DFT results

## monoclinic S₅Sc₄Se in C2/m, point defect Co(Sc), 4i position, fractional coordinates 0.18, 0, 0.12
r2SCAN with HSE06 band edges results
transition level ε(+1/0) measured from the VBM: 0.28 eV
transition level ε(+1/0) measured down from the CBM: 0.71 eV

## orthorhombic S₅Sr₂TiZn in Cmc2₁, point defect V(Ti)
DFT-HSE06 results
remark: By its imaginary polar vibration the perfect crystal would distort at 0 K, and these numbers are for the undistorted form
transition level ε(-2/-4) measured from the VBM: 1.13 eV
transition level ε(-2/-4) measured down from the CBM: 0.15 eV

## orthorhombic CuH₃Na₂ in Cmce, point defect Sm(Na), 8f site at (0, 0.05, 0.15)
DFT-HSE06 results
remark: 4f levels left out
transition level ε(+2/+1) measured from the VBM: 1.80 eV
transition level ε(+2/+1) measured down from the CBM: 1.85 eV
transition level ε(+1/0) measured from the VBM: 2.64 eV
transition level ε(+1/0) measured down from the CBM: 1.01 eV
transition level ε(0/-1) measured from the VBM: 3.14 eV
transition level ε(0/-1) measured down from the CBM: 0.51 eV

## triclinic C₁₈H₁₂Lu₂O₁₄ in P1̄, point defect V(C), 2i position, fractional coordinates 0.13, 0.45, 0.08
DD-RSH-CAM results
remark: further charges may be stable
transition level ε(+1/0) measured from the VBM: 1.04 eV
transition level ε(+1/0) measured down from the CBM: 4.85 eV
transition level ε(0/-1) measured from the VBM: 5.48 eV
transition level ε(0/-1) measured down from the CBM: 0.41 eV

## AgMgGaF6 in P-31c, F vacancy
r2SCAN with HSE06 band edges results
transition level ε(+1/-1) measured from the VBM: 2.84 eV
transition level ε(+1/-1) measured down from the CBM: 1.72 eV

## monoclinic As₂Ba in Pc, point defect Si(As), Wyck. 2a, frac. coords. 0.11 0.49 0.24
r2SCAN+rVV10 with HSE06 band edges results
transition level ε(0/-1) measured from the VBM: 0.03 eV
transition level ε(0/-1) measured down from the CBM: 0.79 eV

## orthorhombic SnSr₂ in Pnma, point defect Na(Sr), 4c site (0.15, 0.25, 0.57)
DFT-HSE06 results
transition level ε(0/-1) measured from the VBM: 0.01 eV
transition level ε(0/-1) measured down from the CBM: 0.58 eV

## rhombohedral Al₄As₄CdSe in R3m, point defect Al(Cd)
DFT-HSE06 results
transition level ε(+1/0) measured from the VBM: 2.19 eV
transition level ε(+1/0) measured down from the CBM: 0.04 eV

## cubic Cu₆Se₈SnW in F4̄3m, point defect Al(Sn)
r2SCAN with HSE06 band edges results
transition level ε(0/-1) measured from the VBM: 0.14 eV
transition level ε(0/-1) measured down from the CBM: 0.91 eV

## c-In₂O₃, Zn(In)-V(In) pair
DFT-HSE06 results
remark: the host may rearrange around Zn_In–v_In(+2); the host may rearrange around Zn_In–v_In(+1)
transition level ε(+2/+1) measured from the VBM: 0.43 eV
transition level ε(+2/+1) measured down from the CBM: 2.18 eV

## monoclinic AgAlSSe in Cc, point defect S(Al)
r2SCAN with HSE06 band edges results
transition level ε(-2/-3) measured from the VBM: 2.33 eV
transition level ε(-2/-3) measured down from the CBM: 0.35 eV

## CaSi(BO3)2 in R-3, La on Ca's site
r2SCAN with HSE06 band edges results
transition level ε(-2/-3) measured from the VBM: 7.50 eV
transition level ε(-2/-3) measured down from the CBM: 0.36 eV

## Zn2SnSiP4 in I-4, Sn vacancy
DFT-HSE06 results
remark: further charges may be stable
transition level ε(+2/+1) measured from the VBM: 0.54 eV
transition level ε(+2/+1) measured down from the CBM: 1.41 eV
transition level ε(+1/0) measured from the VBM: 0.84 eV
transition level ε(+1/0) measured down from the CBM: 1.11 eV
transition level ε(0/-3) measured from the VBM: 1.71 eV
transition level ε(0/-3) measured down from the CBM: 0.24 eV

## orthorhombic BKNa₂O₃ in Pmmn, point defect F(O), Wyckoff site 2b, x = 0.25, y = 0.75, z = 0.96
DFT-HSE06 results
transition level ε(+1/0) measured from the VBM: 4.18 eV
transition level ε(+1/0) measured down from the CBM: 0.50 eV
transition level ε(0/-1) measured from the VBM: 4.43 eV
transition level ε(0/-1) measured down from the CBM: 0.25 eV

## rhombohedral DyKS₂ in R3̄m, point defect Sᵢ
DFT-HSE06 results
remark: further charges may be stable; 4f levels left out
transition level ε(+2/0) measured from the VBM: 0.45 eV
transition level ε(+2/0) measured down from the CBM: 2.76 eV
transition level ε(0/-2) measured from the VBM: 3.09 eV
transition level ε(0/-2) measured down from the CBM: 0.13 eV

## CaMgSi in Pnma, Li on Mg's site
DD-RSH-CAM results
transition level ε(0/-1) measured from the VBM: 0.00 eV
transition level ε(0/-1) measured down from the CBM: 0.21 eV